First-principles data

crystal, space group, system, functional, remark, result
anti-CdI2-type Ti2O, -, calculated at 300 K, r2SCAN, "metallic, and in good metals electrons carry most of the heat; the lattice part leaves out scattering by electrons, so may be too high", Wiedemann–Franz electronic thermal conductivity at room temperature 38 W/m-K; lattice thermal conductivity along the a axis 49 W/m-K; b-axis lattice thermal conductivity 49 W/m-K; c-axis lattice thermal conductivity 27 W/m-K
thorium nickel silicide (ThNiSi), I41md, -, r2SCAN, "metallic, and in good metals electrons carry most of the heat", "Wiedemann–Franz electronic thermal conductivity at room temperature 9.3 W/m-K; bulk/shear modulus ratio 3.09; longitudinal sound velocity vL 4.50 km s⁻¹; shear-wave speed cs 2.14 km s⁻¹; average elastic wave velocity vm 2.41 km s⁻¹; Debye temperature 267 K; κL,min 0.68 W/m-K"
Ca-Ni-Cu compound CaNiCu, Imma, -, r2SCAN, "metallic, and in good metals electrons carry most of the heat", "Wiedemann–Franz electronic thermal conductivity at room temperature 49 W/m-K; bulk/shear modulus ratio 2.38; longitudinal sound velocity vL 4.91 km s⁻¹; shear-wave speed cs 2.55 km s⁻¹; average elastic wave velocity vm 2.85 km s⁻¹; Debye temperature 338 K; κL,min 0.88 W/m-K"
BaRh6Si4, P-6m2, -, r2SCAN, "metallic, and in good metals electrons carry most of the heat", "Wiedemann–Franz electronic thermal conductivity at room temperature 26 W/m-K; bulk/shear modulus ratio 2.22; longitudinal sound velocity vL 5.88 km s⁻¹; shear-wave speed cs 3.12 km s⁻¹; average elastic wave velocity vm 3.49 km s⁻¹; Debye temperature 420 K; κL,min 1.1 W/m-K"
Zr-V-W compound ZrVW, Imma, -, r2SCAN, "metallic, and in good metals electrons carry most of the heat", "Wiedemann–Franz electronic thermal conductivity at room temperature 21 W/m-K; bulk/shear modulus ratio 3.56; longitudinal sound velocity vL 4.84 km s⁻¹; shear-wave speed cs 2.19 km s⁻¹; average elastic wave velocity vm 2.47 km s⁻¹; Debye temperature 283 K; κL,min 0.76 W/m-K"
ZnHf4N2S, P-6m2, -, r2SCAN, "metallic, and in good metals electrons carry most of the heat", "electronic thermal conductivity at room temperature from the Wiedemann–Franz law (PBEsol) 18 W/m-K; bulk/shear modulus ratio 1.62; longitudinal sound velocity vL 5.18 km s⁻¹; shear-wave speed cs 3.01 km s⁻¹; average elastic wave velocity vm 3.34 km s⁻¹; Debye temperature 405 K; κL,min 1.0 W/m-K"
Ti-Cu-Ga compound TiCuGa2, P4/mmm, -, r2SCAN, "metallic, and in good metals electrons carry most of the heat", "Wiedemann–Franz electronic thermal conductivity at room temperature 58 W/m-K; bulk/shear modulus ratio 1.74; longitudinal sound velocity vL 5.62 km s⁻¹; shear-wave speed cs 3.21 km s⁻¹; average elastic wave velocity vm 3.57 km s⁻¹; Debye temperature 438 K; κL,min 1.1 W/m-K"
Rh-Nb-Al compound Rh2NbAl, P4/mmm, -, r2SCAN, "metallic, and in good metals electrons carry most of the heat", "electronic thermal conductivity at room temperature from the Wiedemann–Franz law (PBEsol) 62 W/m-K; bulk/shear modulus ratio 2.00; longitudinal sound velocity vL 6.37 km s⁻¹; shear-wave speed cs 3.49 km s⁻¹; average elastic wave velocity vm 3.89 km s⁻¹; Debye temperature 475 K; κL,min 1.3 W/m-K"
ordered Ba0.5Ca0.5RhGe, P4mm, -, r²SCAN+rVV10, "metallic, and in good metals electrons carry most of the heat", "electronic part of the thermal conductivity (WF law, r2SCAN, 300 K) 17 W/m-K; bulk/shear modulus ratio 1.34; longitudinal sound velocity vL 3.59 km s⁻¹; shear-wave speed cs 2.19 km s⁻¹; average elastic wave velocity vm 2.42 km s⁻¹; Debye temperature 250 K; κL,min 0.54 W/m-K"
La-Zn compound La2Zn17, R-3m, -, r2SCAN, "metallic, and in good metals electrons carry most of the heat", "Wiedemann–Franz electronic thermal conductivity at room temperature 36 W/m-K; bulk/shear modulus ratio 1.47; longitudinal sound velocity vL 4.73 km s⁻¹; shear-wave speed cs 2.83 km s⁻¹; average elastic wave velocity vm 3.13 km s⁻¹; Debye temperature 368 K; κL,min 0.90 W/m-K"
lanthanum rhodium zinc boride (LaRh2Zn2B), P4/mmm, -, r2SCAN, "metallic, and in good metals electrons carry most of the heat", "Wiedemann–Franz electronic thermal conductivity at room temperature 36 W/m-K; bulk/shear modulus ratio 1.65; longitudinal sound velocity vL 5.43 km s⁻¹; shear-wave speed cs 3.14 km s⁻¹; average elastic wave velocity vm 3.49 km s⁻¹; Debye temperature 409 K; κL,min 1.0 W/m-K"
EuAu2Al2, P4/nmm, -, r2SCAN, "metallic, and in good metals electrons carry most of the heat", "electronic thermal conductivity at room temperature from the Wiedemann–Franz law (PBEsol) 25 W/m-K; bulk/shear modulus ratio 2.81; longitudinal sound velocity vL 3.68 km s⁻¹; shear-wave speed cs 1.81 km s⁻¹; average elastic wave velocity vm 2.03 km s⁻¹; Debye temperature 220 K; κL,min 0.54 W/m-K"